{"formula": "chalcopyrite ZnGeN2", "xc": "r2SCAN", "frequency of the highest phonon mode [1/cm]": 819, "frequency of the highest longitudinal optical (LO) mode at the Γ point [1/cm]": 819, "phonon band centre [1/cm]": 416, "ΘD from the first moment of the phonon DOS [K]": 799, "largest frequency gap in the phonon band structure [1/cm]": 102, "ZPE [meV/atom]": 77.4}
{"formula": "W2OsN", "sg": "P4/nmm", "xc": "r2SCAN", "volume per atom [Å3/atom]": 12.7}